Simulation summary

r2SCAN predicts that Nd2Ni12P7 (P-6, No. 174) has an interband part of Im ε(ω) at a photon energy of 3 eV of 10 and an interband part of Im ε(ω) at a photon energy of 5 eV of 7.6.

r2SCAN gives LaNiSn (P-62m, No. 189) an interband part of Im ε(ω) at a photon energy of 0.5 eV of 18, an interband part of Im ε(ω) at a photon energy of 0.75 eV of 38, an interband part of Im ε(ω) at a photon energy of 1 eV of 35, an interband part of Im ε(ω) at a photon energy of 1.25 eV of 31, an interband part of Im ε(ω) at a photon energy of 1.5 eV of 34 and an interband part of Im ε(ω) at a photon energy of 2 eV of 19.